First-principles data

Formula  Symmetry  Case  Theory  Result
RbNb2PS10  Pc  -  r2SCAN meta-GGA  ∂Eg/∂p -84.0 meV/GPa; computed band gap volume deformation potential 0.97 eV; computed rate of change of the minimum vertical gap with the natural logarithm of volume 0.91 eV; incompressibility K 11.6 GPa
KBO2  R-3c, #167  valence-band holes  HSE06+SOC  Seebeck coefficient α for a doping density of 1e+18/cm³ at 300 K 653 μV K⁻¹; Seebeck coefficient α for a doping density of 1e+19/cm³ at 300 K 455 μV K⁻¹; Seebeck coefficient α for a doping density of 1e+20/cm³ at 300 K 261 μV K⁻¹; Seebeck coefficient α for a doping density of 1e+21/cm³ at 300 K 94 μV K⁻¹
I41md NbP(001) on P63/mmc Ru(10-10), fit 4  -  -  r2SCAN+rVV10  shortest interfacial contact distance 2.28 Å
Ce2PaO6  Immm, #71  -  r2SCAN meta-GGA  mean atomic volume 13.6 Å3/atom
KInF4  Pnma, #62  -  r2SCAN meta-GGA  2p-projected electron count per F site in the occupied bands 5.7; band center ε_2p − E_VBM of occupied F states -1.13 eV
C10H21Br2N3  P2_1, #4  -  r2SCAN+rVV10  DOS effective mass md* of the conduction band 4.9 mₑ; conduction band effective density of states Nc at 300 K 2.7e+20 cm^-3; energy separation between the two lowest conduction bands 0.00 eV; mh 36 mₑ; density-of-states mass md* for holes 19 mₑ; NV (300 K) 2e+21 cm^-3
Ba2PN3  P-1, #2  -  r2SCAN meta-GGA  B/G 2.44; longitudinal elastic wave velocity (vl) 4.73 km s⁻¹; S-wave velocity VS 2.43 km s⁻¹; average elastic wave velocity vm 2.73 km s⁻¹; Debye temperature θD 314 K; minimum lattice contribution to the thermal conductivity 0.80 W m⁻¹ K⁻¹
MnFe2F6  P4_2/mnm, #136  -  r2SCAN+U  minimum iron–fluorine bond distance d_min 2.01 Å; minimum manganese–fluorine bond distance d_min 2.07 Å
Cu3AsSe4  P-43m, #215  -  PET-OMat-S (machine-learned potential)  mean atomic volume 22.1 Å3/atom
Ca2B2O5  P2_1/c, #14  at a temperature of 300 K  r2SCAN meta-GGA  cutoff frequency for 50% of the phonon heat transport 74 1/cm; cutoff frequency for 90% of the phonon heat transport 190 1/cm
filled Re3B-type V3PN  -  -  r2SCAN meta-GGA  elastic shear modulus 121 GPa; Young's modulus (Y) 312 GPa; negative ratio of transverse to axial strain 0.29; density 5.99 g/cm^3; incompressibility K 244 GPa; universal elastic anisotropy index 0.64
VMoO2  Pc, #7  -  r2SCAN+U  highest spin moment in any atom-centred sphere 2.03 μ_B
BaAuSF  Cmme  F vacancy, in the growth that favours it most  r2SCAN with HSE06 band edges  defect formation enthalpy with the Fermi energy at midgap 1.83 eV
Na2MnSe2  Ibam, #72  -  r2SCAN+rVV10  c-axis hole mass mh,c 2.1 mₑ; hole eff. mass (b direction) 4.0 mₑ; hole effective mass along the a axis 10 mₑ
LiZnN  F-43m, #216  (1 1 0) facet, outermost layer LiZnN, subsurface LiZnN, from the bulk band edges  r2SCAN meta-GGA  E_vac − E_VBM 3.83 eV
Na2BeB2O5  C2/c  at 300 K  r2SCAN meta-GGA  lattice thermal conductivity along the a axis 3.4 W m⁻¹ K⁻¹; lattice contribution to the b-axis thermal conductivity 3.3 W m⁻¹ K⁻¹; lattice part of the thermal conductivity along c 2.6 W m⁻¹ K⁻¹